Calculated properties

r²SCAN+rVV10 run on bilayer TiCl3 (space group 151) finished: interfacial work of separation = 0.186 J m-2, interfacial shear stiffness = 9.57 GPa/nm, interlayer distance between facing atomic planes = 3.07 Å